BaGa₂H₂(101̄1) slab in P3̄m1, terminated by H over Ga by r2SCAN → E_vac − E_F 3.54 eV
rhombohedral Ca₃SiO₅ by r2SCAN → highest polar LO phonon frequency 1038 cm-1
Zr4RhZn in P4/mmm by r2SCAN (remark: metallic, and in good metals electrons carry most of the heat) → B/G ratio 2.43, P-wave velocity V_P 5.02 km s⁻¹, shear-wave speed c_s 2.59 km s⁻¹, mean sound velocity v_m 2.90 km s⁻¹, characteristic Debye temperature Θ 319 K, minimal lattice thermal conductivity (k_min) 0.78 W/m·K
Y₃Ni₈Pt in R3m by r2SCAN → Y 4d contribution to N(E_F) in states per eV per Y atom 0.37, Ni 3d contribution to N(E_F) in states per eV per Ni atom 0.66, Pt 5d contribution to N(E_F) in states per eV per Pt atom 0.31
La2Rh5C3 in P4/mbm by r2SCAN → formation energy per atom -0.45 eV/atom
Fe6Pt4NiPd in I4/mmm by PBEsol → enthalpy of mixing ΔH_mix from the P4/mmm end members Fe₃Pt₂Pd and Fe₃Pt₂Ni 4.450 meV/atom, ν_VRH 0.296, polycrystalline longitudinal elastic wave velocity v_l 5.173 km s⁻¹, v_t (polycrystal) 2.785 km s⁻¹, Debye temperature derived from elastic moduli 393.7 K
amorphous CaMgO2 on GaN by r2SCAN with hybrid band edges (remark: a learned potential made the glass) → hole tunneling barrier 1.536 eV
Rb₃Er(PO₄)₂ in P3̄m1, free holes by HSE06 (remark: The holes are so heavy that they may hop rather than move in bands, which the calculation assumes) → S at carrier concentration 1e+18 cm⁻³ and T = 300 K 793 μV K⁻¹, S at carrier concentration 1e+19 cm⁻³ and T = 300 K 595 μV K⁻¹, S at carrier concentration 1e+20 cm⁻³ and T = 300 K 396 μV K⁻¹, S at carrier concentration 1e+21 cm⁻³ and T = 300 K 200 μV K⁻¹